RhHg2Na3O6 in No. 12 was studied in HSE06 hybrid DFT, where its theoretical direct band gap equals 0.94 eV.
Within HSE06 hybrid DFT, PaGa2PbBr8 in No. 10 is found to have a theoretical direct band gap of 2.98 eV.
Within HSE06 hybrid DFT, PbB4O7 in No. 31 is found to have a theoretical direct band gap of 6.32 eV, a theoretical Eg^SOC of 5.06 eV and a theoretical smallest direct gap including spin–orbit coupling (SOC) of 5.64 eV.
Rb2HfGe3O9 in P63/m was studied in HSE06 hybrid DFT, where its theoretical direct band gap equals 5.71 eV, its theoretical Eg^SOC equals 5.53 eV and its theoretical smallest direct gap including spin–orbit coupling (SOC) equals 5.70 eV.
Within r2SCAN+rVV10, As2TeSeI2 in No. 6 is found to have a theoretical direct band gap of 1.21 eV and a theoretical Eg^SOC of 1.00 eV.
Within HSE06 hybrid DFT, C5H4CdN10 in No. 2 is found to have a theoretical direct band gap of 3.62 eV and a theoretical Eg^SOC of 3.62 eV.
C4H14F2N2O10P2U2 in No. 2 was studied in HSE06 hybrid DFT, where its theoretical direct band gap equals 4.49 eV, its theoretical Eg^SOC equals 4.33 eV and its theoretical smallest direct gap including spin–orbit coupling (SOC) equals 4.35 eV.
Sr3Si2B6O16 in P-1 was studied in r2SCAN meta-GGA, where its theoretical direct band gap equals 6.66 eV.
C20H15BrN2OS in No. 2 was studied in HSE06 hybrid DFT, where its theoretical direct band gap equals 3.51 eV and its theoretical Eg^SOC equals 3.49 eV.
CrCmO3 in Pnma was studied in HSE06 hybrid DFT, where its theoretical direct band gap equals 4.38 eV and its theoretical Eg^SOC equals 4.14 eV.
Within HSE06 hybrid DFT, TiCuKSe2S in No. 11 is found to have a theoretical direct band gap of 0.70 eV, a theoretical Eg^SOC of 0.59 eV and a theoretical smallest direct gap including spin–orbit coupling (SOC) of 0.69 eV.
Al2MnO4 spinel was studied in DFT (PBE), where its theoretical direct band gap equals 2.29 eV.
LiBaHgGaPo4 in I-4 was studied in HSE06+D3, where its theoretical direct band gap equals 0.61 eV, its theoretical density equals 7.96 g/cm³ and its E_hull (compound itself excluded from the hull) equals 47 meV per atom.
Within HSE06 hybrid DFT, C12H11CdCl2N5O3 in No. 2 is found to have a theoretical direct band gap of 3.22 eV and a theoretical Eg^SOC of 3.22 eV.
Within HSE06 hybrid DFT, C7H6K3N3O4PbS3 in No. 11 is found to have a theoretical direct band gap of 4.74 eV, a theoretical Eg^SOC of 4.25 eV and a theoretical smallest direct gap including spin–orbit coupling (SOC) of 4.27 eV.
Within HSE06 hybrid DFT, Ga2HgSe2 in No. 187 is found to have a theoretical direct band gap of 2.00 eV.